Calculated properties

| Crystal | Space group | Theory | Total magnetic moment per atom [μ_B/atom] |
|---|---|---|---|
| monoclinic BeF4OSn2 | C2/m, no. 12 | r2SCAN+rVV10 | 0.00 |